{"compound": "ordered ScHf0.5Ti0.5RuCo", "space_group": "P4mm, no. 99", "system": "1 + 1 superlattice", "method": "PBEsol", "N(E) within ~0.4 eV of E_F [states/eV per atom]": 0.482, "DOS spin polarization near E_F [%]": 3.36, "largest on-site spin moment [μ_B]": 0.376}